Calculated properties

Within r2SCAN+rVV10 with HSE06 band edges, pyrochlore calcium pyrotantalate (100) covered by tetragonal hafnium oxide (001) is found to have a hole barrier from the film into the substrate of -3.19 eV and an electron barrier from the substrate into the film of -0.600 eV.

Within r2SCAN+rVV10 with HSE06 band edges, triclinic CaGe2O5(10-1) covered by tetragonal scandium phosphate (110) is found to have a hole barrier from the film into the substrate of -0.13 eV and an electron barrier from the substrate into the film of 1.91 eV.

orthorhombic tetraindium tritelluride (010) covered by tetragonal CdZnTe2(100) [zincblende (110)] was studied in r2SCAN+rVV10 with HSE06 band edges, where its hole barrier from the film into the substrate equals -0.48 eV and its electron barrier from the substrate into the film equals 0.59 eV.

rhombohedral SrNiF6(11-20) covered by hexagonal molybdenum disulfide (0001) was studied in r2SCAN+rVV10 with HSE06 band edges, where its hole barrier from the film into the substrate equals 3.07 eV and its electron barrier from the substrate into the film equals 0.68 eV.

Within r2SCAN+rVV10 with HSE06 band edges, tetragonal AlInP2(001) [zincblende (100)] covered by cubic copper(I) bromide (100), lattice match 4 (remark: this method missed its lab check) is found to have a hole barrier from the film into the substrate of 0.19 eV and an electron barrier from the substrate into the film of 0.19 eV.

Within r2SCAN+rVV10 with HSE06 band edges, C2/c LiTa3O8(110) on F-43m CdS(110) is found to have a hole barrier from the film into the substrate of -2.15 eV and an electron barrier from the substrate into the film of 0.644 eV.

P212121 ZnO2H2(001) on I41/a SrWO4(101) was studied in r2SCAN+rVV10 with HSE06 band edges, where its hole barrier from the film into the substrate equals 0.06 eV and its electron barrier from the substrate into the film equals -0.97 eV.

cubic carbon(110) covered by antifluorite magnesium silicide (110), lattice match 3 was studied in r2SCAN+rVV10 with HSE06 band edges, where its hole barrier from the film into the substrate equals 0.320 eV and its electron barrier from the substrate into the film equals -4.45 eV.

cubic germanium(110) covered by cubic zinc selenide (110), lattice match 2 was studied in r2SCAN+rVV10 (remark: this method missed its lab check), where its hole barrier from the film into the substrate equals -1.40 eV and its electron barrier from the substrate into the film equals 0.01 eV. When the interface of Ge with ZnSe is measured, the valence band offset is 1.44 eV (in size, as-grown Ge overlayer on cleaved ZnSe, synchrotron photoemission) and the conduction band offset is 0.51 eV (ZnSe's edge is the higher, average of several measurements, amorphous and crystalline Ge, photoemission).

6H silicon carbide (0001)B covered by tetragonal hafnium oxide (101) was studied in r2SCAN+rVV10 with HSE06 band edges, where its hole barrier from the film into the substrate equals -1.99 eV and its electron barrier from the substrate into the film equals 1.40 eV.

cubic germanium(100) covered by cubic SiC2N4(100), lattice match 2 was studied in r2SCAN+rVV10 with HSE06 band edges, where its hole barrier from the film into the substrate equals -2.58 eV and its electron barrier from the substrate into the film equals 2.32 eV.

orthorhombic silver thiophosphate (100) covered by half-Heusler yttrium platinum antimonide (110) was studied in r2SCAN+rVV10 with HSE06 band edges, where its hole barrier from the film into the substrate equals 1.55 eV and its electron barrier from the substrate into the film equals -0.11 eV.

eulytite-type bismuth germanate (100) covered by cubic cesium hexachloroplatinate (100) was studied in r2SCAN+rVV10 with HSE06 band edges, where its hole barrier from the film into the substrate equals 0.670 eV and its electron barrier from the substrate into the film equals -0.757 eV.

tetragonal AlInAs2(112) [zincblende (110)] covered by tetragonal silver indium selenide (110), lattice match 2 was studied in HSE06 (remark: not checked against measurements), where its hole barrier from the film into the substrate equals -0.43 eV and its electron barrier from the substrate into the film equals -0.96 eV.

Within r2SCAN+rVV10 with HSE06 band edges, pyrite-type ruthenium ditelluride (100) covered by cubic silicon(110), lattice match 2 is found to have a hole barrier from the film into the substrate of 0.660 eV and an electron barrier from the substrate into the film of 1.07 eV.

cubic barium fluoride (110) covered by spinel zinc rhodium oxide (110) was studied in r2SCAN+rVV10 with HSE06 band edges, where its hole barrier from the film into the substrate equals 4.10 eV and its electron barrier from the substrate into the film equals -1.80 eV.